Simulation summary

compound, space group, functional, result
tetragonal Y5IrAg4, #123, r2SCAN meta-GGA, worst-axis resistivity scaling figure of merit ρ0 × λ 16.5 ×10⁻¹⁶ Ω m²
YPt2In, P21/m, r2SCAN meta-GGA, imaginary dielectric function ε2 (interband only) at 0.5 eV 52; imaginary dielectric function ε2 (interband only) at 0.75 eV 49; imaginary dielectric function ε2 (interband only) at 1 eV 41; imaginary dielectric function ε2 (interband only) at 1.25 eV 31; imaginary dielectric function ε2 (interband only) at 1.5 eV 24; imaginary dielectric function ε2 (interband only) at 2 eV 19